Cd3Al7B12 (P31m) by r2SCAN → volume of the conventional unit cell (Z = 3) 743.2 Å³
AlTe (Fmm2) by optPBE-vdW → volume of the conventional unit cell 529.8 Å³, number of atoms in the cell 16
MgTiF6 (Fm-3m) by MS0 → volume of the conventional unit cell 455.1 Å³, number of atoms in the cell 32
Ti2SiGe3 (P2/c) by LAK → volume of the conventional unit cell 188.0 Å³, number of formula units Z 2
Ta2PtTe5Se (Cm) by rVV10 → volume of the conventional unit cell 499.3 Å³, number of formula units Z 2
Mo6BaKTe6 (P-6) by optB88-vdW → volume of the conventional unit cell 378.5 Å³, number of formula units Z 1, volume per atom 27.03 Å³
Al2CuPtTi2 (P-6m2) by CHGNet 0.3.0 (machine-learned potential) → volume of the conventional unit cell (Z = 1) 91.11 Å³
Al2Mg (P-3m1) by LDA → volume of the conventional unit cell (3 atoms) 53.11 Å³, volume per atom 17.70 Å³
GaSe (Fm-3m) by PBEsol → volume of the conventional unit cell 160.2 Å³, number of formula units Z 4
TiBeBaO4 (P3) by r2SCAN → volume of the conventional unit cell (Z = 1) 97.37 Å³
villiaumite (NaF) by MACE-MPA-0 (machine-learned potential) → volume of the conventional unit cell 106.6 Å³, number of formula units Z 4, volume per atom 13.32 Å³
TiK2S3 (C2/c) by r²SCAN+rVV10 → volume of the conventional unit cell 622.6 Å³, number of formula units Z 4
Mg2Rh3Sb2 (R3m) by r²SCAN+rVV10 → volume of the conventional unit cell (hexagonal axes) 359.9 Å³, number of formula units Z 3
InKSiS4 (Cmcm) by r²SCAN+rVV10 → volume of the conventional unit cell 747.3 Å³, number of atoms in the cell 28
Zr12C6As2PSe3 (P-62m) by r2SCAN → volume of the conventional unit cell 393.3 Å³, number of atoms in the cell 24, volume per atom 16.39 Å³
CoNiPt6Si8 (Cm) by AM05 → volume of the conventional unit cell 448.7 Å³, number of atoms in the cell 32